formula & space group & method & result \\
\hline
Cd2Zn3Se4Te & Imm2 & Stillinger-Weber (force field) & cell volume V 515.0 Å³; number of formula units Z 2 \\
diamond-cubic Ge & Fd-3m & PET-OMat-S (machine-learned potential) & cell volume V (8 atoms) 191.9 Å³; volume per atom 23.99 Å³ \\